First-principles data

Q: What does DFT (LDA) give for tetragonal pentamolybdenum trisilicide?
A: The E_f is -0.45 eV per atom.
In experiments on it, the formation enthalpy is -285 kJ/mol, or -0.369 eV/atom (298 K).

Q: What does PET-MAD-S 1.6 (machine-learned potential) give for monoclinic barium pernitride (BaN2) in C2/c?
A: The E_f is -0.72 eV per atom.
When BaN2 (C2/c) is measured, the formation enthalpy is -41 kcal/mol, or -0.593 eV/atom (298 K).

Q: What does hybrid DFT (HSE06) give for La2Zr3N6 in C2/m?
A: The E_f is -1.55 eV per atom.

Task: estimate the DFT (r2SCAN) result for Li3Nb7O19 in P63/m.
Answer: E_f -2.77 eV per atom

Task: estimate the PBEsol+D3 result for CuBiS2 in R-3m (remark: doubtful: it includes the strain energy of another functional's geometry).
Answer: E_f -0.34 eV per atom
Measurements on CuBiS2 (Pnma) find a formation enthalpy of -138.2 kJ/mol (298 K, EMF).

Task: estimate the DFT (PBEsol) result for defect stannite HgIn2Te4.
Answer: E_f -0.26 eV per atom

Q: What does DFT (r2SCAN) give for orthorhombic BaZrP2 in Pmmn?
A: The E_f is -1.36 eV per atom.

Task: estimate the r2SCAN+rVV10 result for KCrGeSe3 in P21/m.
Answer: E_f -0.85 eV per atom

Q: What does DFT (PBEsol) give for trigonal K2AgF3 in P-3m1?
A: The E_f is -2.09 eV per atom.

Task: estimate the rVV10 result for triclinic C28F14S2 in P-1.
Answer: E_f -0.57 eV per atom

Task: estimate the r2SCAN+rVV10 result for triclinic AuTeBr8 in P-1.
Answer: E_f -0.27 eV per atom

Task: estimate the DFT (r2SCAN) result for tetragonal Sr2Zn4Sn3Bi in P-4m2.
Answer: E_f -0.37 eV per atom

Task: estimate the DFT (r2SCAN) result for hexagonal GaBr2I in P6_3/mmc (remark: doubtful: it relaxed to a cell whose proportions differ from the given one's by over 8%).
Answer: E_f -0.40 eV per atom

Task: estimate the PET-MAD-S 1.6 (machine-learned potential) result for tetragonal ordered Sc0.2In0.8N in I4/m.
Answer: E_f -0.37 eV per atom

Task: estimate the PET-MAD-S 1.6 (machine-learned potential) result for monoclinic Y2Ag2Ga3 in C2/m.
Answer: E_f -0.51 eV per atom

Q: What does BEEF-vdW give for tetragonal VHfCN in P4/nmm?
A: The E_f is -1.05 eV per atom.